- RbRhSeS in R3m: r2SCAN meta-GGA calculated E_gap 1.16 eV
- Au6ZnAl in I4/mmm: r2SCAN meta-GGA distance between the nearest gold and aluminum atoms 2.68 Å, distance between the nearest gold and zinc atoms 2.68 Å, Au–Au nearest-neighbor distance 2.93 Å
- WMoN in Imma: HSE06 hybrid DFT formation enthalpy -0.17 eV/atom
- Mg2CuGe2 in C2/m: r2SCAN meta-GGA Fermi-level DOS projected onto Cu 3d orbitals (per eV per Cu atom) 0.11, Fermi-level DOS projected onto Ge 4s orbitals (per eV per Ge atom) 0.032, Fermi-level DOS projected onto Ge 4p orbitals (per eV per Ge atom) 0.41
- Ag4Ga in I4/m: r2SCAN meta-GGA reflectance at a wavelength of 450 nm 70 %, reflectance at a wavelength of 550 nm 73 %, reflectance at a wavelength of 633 nm 80 %, reflectance at a wavelength of 650 nm 81 %
- MgAl2GeN4 in I-42m: GW (G0W0@HSE06) calculated minimum direct band gap 5.263 eV
- Y2RuZn in P4/mmm: r2SCAN meta-GGA formation enthalpy -0.40 eV/atom
- C12H10MgO5S in C2/c, (11-1) surface, top layer H (out of CH3), then H, half a layer of H, C, O, CO, CH2 (out of CH3) and MgH3, from the bulk band edges: HSE06 hybrid DFT surface ionization energy 5.60 eV